Calculated properties

crystal	space group	method	result
Hf1 N8 O4 Zr7	Imm2	MACE-MPA-0 (machine-learned potential)	conventional cell volume 725.9 Å³; number of formula units Z 2; volume per atom 18.15 Å³
Al(OH)$_3$ (ATH)	P2$_1$2$_1$2$_1$	r²SCAN+rVV10	conventional cell volume 185.1 Å³; number of formula units Z 4
Bi1 Se3 Si1	R$\bar{3}$	HSE06+D3(BJ)	conventional cell volume (hexagonal axes, 30 atoms) 771.3 Å³
In2 S1 Te2	Imm2	r2SCAN	conventional cell volume 340.3 Å³; number of atoms in the cell 10
Cl2 F5 Fe2 Rb1	P4/mbm	r²SCAN+rVV10	conventional cell volume (20 atoms) 357.4 Å³; volume per atom 17.87 Å³
HfTi5N6	P-6m2	PBE	conventional cell volume 120.7 Å³; number of formula units Z 1
In$_2$Si$_2$O$_7$ (indium pyrosilicate)	C2/m	MACE-MPA-0 (machine-learned potential)	conventional cell volume (22 atoms) 273.7 Å³
LiGaH$_4$ (lithium tetrahydrogallate)	I$\bar{4}$	r2SCAN	conventional cell volume 169.1 Å³; number of formula units Z 2
Ag2 Ge1 Mg1 S4	P$\bar{4}$2m	r2SCAN	conventional cell volume (8 atoms) 179.0 Å³; volume per atom 22.38 Å³
Cu5Zn2Ge	I4/mmm	revTPSS	conventional cell volume 194.6 Å³; number of formula units Z 2
Co7 La2 O2 S8	P$\bar{4}$m2	r2SCAN	conventional cell volume 348.8 Å³; number of atoms in the cell 19; volume per atom 18.36 Å³
In3Al2N5	Pna21	r2SCAN	conventional cell volume 529.2 Å³; number of atoms in the cell 40
Al8 As7 Cd2 P1 S2	Pm	PBEsol	conventional cell volume (20 atoms) 458.7 Å³
Sc1 Y3	P$\bar{6}$m2	r2SCAN	conventional cell volume (Z = 1) 126.1 Å³
Zr$_3$N$_4$ (trizirconium tetranitride)	Fd$\bar{3}$m	SCAN	conventional cell volume (Z = 8) 761.7 Å³
Au2 Nb3	I4/mmm	PET-OMat-S (machine-learned potential)	conventional cell volume 180.3 Å³; number of atoms in the cell 10